orthorhombic Ag2Au2Al in #36
functional: r2SCAN meta-GGA
unit-cell volume (Z = 4): 347.0 Å³

HfZrIrNi in F-43m
functional: HSE06 hybrid DFT
unit-cell volume: 270.4 Å³
number of atoms in the cell: 16
volume per atom: 16.90 Å³

orthorhombic RuCoNiSi6 in #44
functional: PET-OMat-S (machine-learned potential)
unit-cell volume: 248.9 Å³
number of atoms in the cell: 18

tetragonal Sc4IrAg3 in #123
functional: PET-OMat-S (machine-learned potential)
unit-cell volume (8 atoms): 154.9 Å³

monoclinic CuBi2O6 in #5
functional: r2SCAN meta-GGA
unit-cell volume (18 atoms): 232.1 Å³

orthorhombic bismuth oxysulphide in #58
functional: HSE06 hybrid DFT
unit-cell volume: 178.4 Å³
number of atoms in the cell: 10

Hf3Cr2Al3 in P63/mcm
functional: MACE-MPA-0 (machine-learned potential)
unit-cell volume (16 atoms): 270.5 Å³

hexagonal WHfSe2Te2 in #187
functional: PBE+D3(BJ)
unit-cell volume (Z = 1): 137.0 Å³

orthorhombic ZrPtSi2 in #31
functional: MACE-MPA-0 (machine-learned potential)
unit-cell volume (8 atoms): 125.7 Å³
volume per atom: 15.72 Å³

monoclinic LiSbS in #11
functional: rVV10
unit-cell volume (6 atoms): 143.4 Å³

orthorhombic CsRb2Au5Zn2 in #38
functional: r2SCAN meta-GGA
unit-cell volume (20 atoms): 554.2 Å³

AgPbAs in P42/mmc
functional: AM05
unit-cell volume: 165.9 Å³
number of atoms in the cell: 6
volume per atom: 27.65 Å³

tetragonal Lu2VAsO8 in #119
functional: DFT (PBEsol)
unit-cell volume (Z = 2): 302.2 Å³

monoclinic Ge3SiTe5 in #14
functional: r2SCAN+rVV10
unit-cell volume (Z = 8): 2199 Å³

trigonal W2Ti4C5Si in #156
functional: r2SCAN+SOC
unit-cell volume: 136.0 Å³
number of atoms in the cell: 12
volume per atom: 11.34 Å³

tetragonal Na2PtH4 in #123
functional: r2SCAN meta-GGA
unit-cell volume (7 atoms): 87.78 Å³
volume per atom: 12.54 Å³

rock-salt BaSe in Fm-3m
functional: r2SCAN+D3(BJ)
unit-cell volume (Z = 4): 290.6 Å³

Mn5FeGe2 in P-4m2
functional: r2SCAN meta-GGA
unit-cell volume: 104.5 Å³
number of formula units Z: 1

tetragonal AgCd2GaS4 in #121
functional: HSE06 hybrid DFT
unit-cell volume: 378.1 Å³
number of formula units Z: 2

cubic BaSrHfZrO6 in #216
functional: RPBE
unit-cell volume: 600.0 Å³
number of atoms in the cell: 40

hexagonal Mg3Zr in #187
functional: DFT-LDA
unit-cell volume (Z = 1): 83.79 Å³

Sr2LaNbO6 in R3
functional: r2SCANh
unit-cell volume (hexagonal axes): 462.6 Å³
number of atoms in the cell: 30

tetragonal Cu3Te2 in #99
functional: SevenNet-0 (machine-learned potential)
unit-cell volume: 99.19 Å³
number of formula units Z: 1

rhombohedral Ga6O in #166
functional: MACE-MPA-0 (machine-learned potential)
unit-cell volume (hexagonal axes, Z = 6): 891.9 Å³

Cs2TeO4 in I4/mmm
functional: MACE-MPA-0 (machine-learned potential)
unit-cell volume (Z = 2): 283.2 Å³

tetragonal GaSb2P3 in #119
functional: PET-OMAD-S (machine-learned potential)
unit-cell volume: 295.2 Å³
number of atoms in the cell: 12
volume per atom: 24.60 Å³

BaSrScAlPo5 in Pnma
functional: r2SCAN+rVV10
unit-cell volume: 1278 Å³
number of atoms in the cell: 36

rhombohedral CdZn4S2Se3 in #160
functional: r2SCAN meta-GGA
unit-cell volume (hexagonal axes): 677.5 Å³
number of atoms in the cell: 30

CaCu in P21/m
functional: r2SCAN meta-GGA
unit-cell volume (Z = 10): 471.8 Å³

rhombohedral Na3Sn2ClF6 in #167
functional: PBE+D3
unit-cell volume (hexagonal axes): 1232 Å³
number of atoms in the cell: 72

orthorhombic LuNiSn4 in #65
functional: r2SCAN meta-GGA
unit-cell volume: 542.6 Å³
number of atoms in the cell: 24

SrHfN2 in P4/nmm
functional: r2SCAN meta-GGA
unit-cell volume (Z = 2): 133.3 Å³
volume per atom: 16.66 Å³